Simulation summary

| Compound | Space group | Theory | Result |
|---|---|---|---|
| Sr4SSe3 | P4/mmm | PBEsol | single-crystal elastic constant C13 15.56 GPa; single-crystal elastic constant C33 110.4 GPa; single-crystal elastic constant C44 22.43 GPa; VRH Poisson's ratio 0.234; speed of sound (longitudinal, polycrystalline) 4.443 km/s; aggregate shear-wave velocity V_S 2.617 km/s |
| tetragonal ordered Rb₀.₅K₁.₅S | P-4m2 | PBEsol | single-crystal elastic constant C13 11.69 GPa; single-crystal elastic constant C33 34.63 GPa; single-crystal elastic constant C44 7.78 GPa; VRH Poisson's ratio 0.295; speed of sound (longitudinal, polycrystalline) 3.827 km/s; aggregate shear-wave velocity V_S 2.062 km/s |
| trigonal NaSrSbCl₆ | P312 | PBEsol | single-crystal elastic constant C13 11.74 GPa; single-crystal elastic constant C33 18.71 GPa; single-crystal elastic constant C44 6.48 GPa; VRH Poisson's ratio 0.333; speed of sound (longitudinal, polycrystalline) 3.054 km/s; aggregate shear-wave velocity V_S 1.528 km/s |
| W2IrCu | I4/mmm | PBEsol | single-crystal elastic constant C13 236.6 GPa; single-crystal elastic constant C33 428.0 GPa; single-crystal elastic constant C44 152.9 GPa; direction-averaged Drude plasma frequency 5.470 eV; Drude ħω_p (ab-plane component) 6.091 eV; ω_p ∥ c 3.944 eV |
| rhombohedral Ag₃SeF | R3 | PBEsol | single-crystal elastic constant C13 36.18 GPa; single-crystal elastic constant C33 51.32 GPa; single-crystal elastic constant C44 14.16 GPa; VRH Poisson's ratio 0.379; speed of sound (longitudinal, polycrystalline) 3.070 km/s; aggregate shear-wave velocity V_S 1.356 km/s |
| YRhH6 | R-3m | PBEsol | single-crystal elastic constant C13 48.19 GPa; single-crystal elastic constant C33 130.0 GPa; single-crystal elastic constant C44 42.79 GPa; VRH Poisson's ratio 0.248; speed of sound (longitudinal, polycrystalline) 5.394 km/s; aggregate shear-wave velocity V_S 3.123 km/s |
| tetragonal TiNi₂Pt | P4/mmm | PBEsol | single-crystal elastic constant C13 170.8 GPa; single-crystal elastic constant C33 343.1 GPa; single-crystal elastic constant C44 149.2 GPa; VRH Poisson's ratio 0.280; speed of sound (longitudinal, polycrystalline) 5.723 km/s; aggregate shear-wave velocity V_S 3.163 km/s |
| rhombohedral CaYSeS | R3m | PBEsol | single-crystal elastic constant C13 51.80 GPa; single-crystal elastic constant C33 116.9 GPa; single-crystal elastic constant C44 63.36 GPa; VRH Poisson's ratio 0.237; speed of sound (longitudinal, polycrystalline) 5.541 km/s; aggregate shear-wave velocity V_S 3.252 km/s |
| tetragonal Li₂SrTiO₄ | I-42m | PBEsol | single-crystal elastic constant C13 50.75 GPa; single-crystal elastic constant C33 110.4 GPa; single-crystal elastic constant C44 33.45 GPa; VRH Poisson's ratio 0.295; speed of sound (longitudinal, polycrystalline) 6.116 km/s; aggregate shear-wave velocity V_S 3.296 km/s |
| Mo2Rh3Ni | P-6m2 | PBEsol | single-crystal elastic constant C13 165.1 GPa; single-crystal elastic constant C33 476.3 GPa; single-crystal elastic constant C44 108.2 GPa; largest local spin magnetic moment μ_spin 0.284 Bohr magnetons; VRH Poisson's ratio 0.315; speed of sound (longitudinal, polycrystalline) 6.065 km/s |
| trigonal ordered Rb₀.₅Cs₀.₅ZnP | P-3m1 | PBEsol | single-crystal elastic constant C13 9.95 GPa; single-crystal elastic constant C33 60.88 GPa; single-crystal elastic constant C44 16.79 GPa; VRH Poisson's ratio 0.221; speed of sound (longitudinal, polycrystalline) 4.169 km/s; aggregate shear-wave velocity V_S 2.495 km/s |
| trigonal CaH₂Te₂ | P-3m1 | LDA | single-crystal elastic constant C13 10.25 GPa; single-crystal elastic constant C33 22.58 GPa; single-crystal elastic constant C44 10.55 GPa; VRH Poisson's ratio 0.373 |